Simulation summary

Fe2BP3O12 (P63/m), neutral P vacancy, P-rich; r²SCAN+U; formation energy before geometry optimization 16.31 eV; ΔM_net 1 μB
LaPrMgPb (F-43m), neutral vacant magnesium site, Mg-rich chemical potentials; r2SCAN; formation energy before geometry optimization 0.34 eV
barium disilicate (BaSi2O5) (C2/c), neutral vacant oxygen site, Wyckoff site 8f, x = 0.07, y = 0.12, z = 0.18, O-rich chemical potential; r2SCAN; formation energy before geometry optimization 6.69 eV; ΔM_net 0.0 μB
SrMgIn3 (I-4m2), neutral Sr vacancy, Sr-rich; r2SCAN; formation energy before geometry optimization 2.67 eV
PdCu4 (P42/m), neutral vacant copper site, 2f position, fractional coordinates 0.5, 0.5, 0.25, Cu-rich chemical potential; r2SCAN; formation energy before geometry optimization 1.16 eV; ΔM_net 0.0 μB
Y4IrIn (F-43m), neutral vacant indium site, In-rich chemical potentials; r2SCAN; formation energy before geometry optimization 2.70 eV
CaCu2O3 (Cmmm), neutral vacant calcium site, Ca-rich chemical potentials; r2SCAN; formation energy before geometry optimization 8.60 eV; ΔM_net 0.0 μB
Nb7B4C4 (Immm), neutral vacant niobium site, 4j site at (0.5, 0, 0.08), Nb-rich conditions; r2SCAN; formation energy before geometry optimization 4.76 eV; ΔM_net 0.0 μB
Rb2CuVS4 (Fddd), neutral Cu vacancy, Cu-rich; r²SCAN+rVV10; formation energy before geometry optimization 2.10 eV
LiSr3IrO6 (C2/c), neutral O vacancy, site 8f at 0.13 0.41 0.91, O-rich; r2SCAN; formation energy before geometry optimization 4.51 eV; ΔM_net 0.0 μB
FeRh4CuIn2 (P4/mmm), neutral vacant copper site, Cu-rich chemical potentials; r2SCAN; formation energy before geometry optimization 1.52 eV; ΔM_net 0.3 μB
TiCu2 (Cmcm), neutral vacant copper site, Cu-rich chemical potentials; r2SCAN; formation energy before geometry optimization 1.54 eV; ΔM_net 0.1 μB
silver ditungstate (Ag2W2O7) (P-1), neutral vacant silver site, 2i, frac. coords. 0.22 0.83 0.54, μ_Ag at the Ag-rich limit; r2SCAN; formation energy before geometry optimization 1.53 eV
SrIrIn4 (Pmma), neutral vacant indium site, 2f position, fractional coordinates 0.25, 0.5, 0.06, In-rich chemical potential; r2SCAN; formation energy before geometry optimization 1.70 eV; ΔM_net 0.0 μB
ordered CdSn0.5Ge0.5P2 (I-4), neutral vacant cadmium site, 2a position, fractional coordinates 0, 0, 0, cadmium-rich environment; r2SCAN; formation energy before geometry optimization 3.53 eV; ΔM_net 0.0 μB
ordered W0.75Mo0.25S2 (P-6m2), neutral vacant tungsten site, 1a position, fractional coordinates 0, 0, 0, tungsten-rich environment; r²SCAN+rVV10; formation energy before geometry optimization 7.06 eV; ΔM_net 0.0 μB
Ba3Bi2MgO9 (P-3m1), neutral vacant barium site, 1a position, fractional coordinates 0, 0, 0, barium-rich environment; r2SCAN; formation energy before geometry optimization 10.98 eV
La2OSeF2 (R-3m), neutral vacant fluorine site, F-rich chemical potential, lattice site 6c, frac. coords. [0, 0, 0.04]; r2SCAN; formation energy before geometry optimization 6.33 eV; ΔM_net 1 μB
Ni2MnAl (Fm-3m), neutral Ni vacancy, Ni-rich; r2SCAN; formation energy before geometry optimization 1.21 eV; ΔM_net -0.4 μB
ZrTi2O (Cmmm), neutral vacant oxygen site, O-rich chemical potentials; r2SCAN; formation energy before geometry optimization 6.43 eV; ΔM_net 0.0 μB
Ir3Si (I4/mcm), neutral Si vacancy, Si-rich; r2SCAN; formation energy before geometry optimization 4.27 eV; ΔM_net 0.0 μB
Ti7SiN8 (Fm-3m), neutral vacant titanium site, 4a position, fractional coordinates 0, 0, 0, titanium-rich environment; r2SCAN; formation energy before geometry optimization 1.49 eV; ΔM_net 0.0 μB
Sr8Co8O23 (I4mm), neutral O vacancy, site 8c at 0.12 0.12 0.71, O-rich; r²SCAN+U; formation energy before geometry optimization 1.43 eV
C14 Laves phase TmRe2, neutral vacant thulium site, Tm-rich chemical potentials; r2SCAN; formation energy before geometry optimization 4.94 eV; change in total magnetic moment excluding 4f moments 0.0 μB
tungsten sulfoselenide (WSeS) (P-6m2), neutral vacant selenium site, Se-rich chemical potentials; r²SCAN+rVV10; formation energy before geometry optimization 3.07 eV; ΔM_net 0.0 μB
ordered MoSe0.5S1.5 (P-6m2), neutral vacant molybdenum site, 1b lattice site, (x, y, z) = (0, 0, 0.5), Mo-rich chemical potential limit; r²SCAN+rVV10; formation energy before geometry optimization 6.20 eV; ΔM_net 0.0 μB
Zn4InGaO7 (P63/mmc), neutral Ga vacancy, Ga-rich; r2SCAN; formation energy before geometry optimization 9.58 eV
C16 Zr2Ni (I4/mcm), neutral Ni vacancy, Ni-rich; r2SCAN; formation energy before geometry optimization 1.97 eV; ΔM_net 0.0 μB
SrTeO3 (P21/c), neutral O vacancy, site 4e at 0.22 0.03 0.94, O-rich; r2SCAN; formation energy before geometry optimization 3.50 eV; ΔM_net 0.0 μB
Li2Ta4O11 (R-3c), neutral vacant lithium site, Li-rich chemical potentials; r2SCAN; formation energy before geometry optimization 5.58 eV
Pt5InSi (P4/mmm), neutral vacant platinum site, 1a position, fractional coordinates 0, 0, 0, platinum-rich environment; r2SCAN; formation energy before geometry optimization 0.73 eV; ΔM_net 0.0 μB
Sc9Te2 (Cmc21), neutral vacant tellurium site, 8b lattice site, (x, y, z) = (0.25, 0.37, 0.99), Te-rich chemical potential limit; r2SCAN; formation energy before geometry optimization 4.33 eV; ΔM_net 0.9 μB